Calculated properties

r²SCAN predicts that Eu2IrGa3 in P63/mmc has a Vzz(Eu) of 11.2 ×10²¹ V/m², an asymmetry parameter of the electric field gradient at Eu of 0.05, a modulus of the europium nuclear quadrupole coupling e²Qq/h of 246 MHz, a frequency of the uppermost Eu NQR line of 73.6 MHz, a Vzz(Ga) of -8.47 ×10²¹ V/m² and an asymmetry parameter of the electric field gradient at Ga of 0.06. r²SCAN gives a Ta5Ge3(001) slab in I4/mcm a γ_surf of 2.04 J m-2. PET-OMAD-S+D3(BJ) (machine-learned potential) predicts that C16H4I4N4 in P-1 has a bulk elastic modulus of 21 GPa. BEEF-vdW gives V3S2 in I4/mmm (at 3 GPa) a mean density of states in a window of roughly ±0.2 eV centred on EF of 0.699 states/eV per atom. r²SCAN predicts that LiVAs in P4/nmm has a bulk elastic modulus of 57 GPa. r²SCAN predicts that BaMg2PtIn in I4mm has a bulk elastic modulus of 47 GPa. r²SCAN+rVV10 predicts that BaCaBiH in P4/nmm has an average volume of barium atoms by Bader partitioning of 30.1 Å^3, an average volume of calcium atoms by Bader partitioning of 16.6 Å^3, an average volume of bismuth atoms by Bader partitioning of 59.4 Å^3 and an average volume of hydrogen atoms by Bader partitioning of 13.6 Å^3. r²SCAN gives LaMn2Al5 in I4/mmm a density of 4.418 g/cc, an average nearest-neighbor distance ⟨dNN⟩ of 2.717 Å, a lattice parameter a of 4.240 Å, a c of 16.04 Å and an average distance from the La site to its 12 nearest neighbors of 3.113 Å.